Simulation summary

HSE06 run on orthorhombic perovskite calcium zirconate, pressurized to 8 GPa finished: first-shell O bond distance (max.) = 2.401 angstrom, relative volume variation = -4.360 %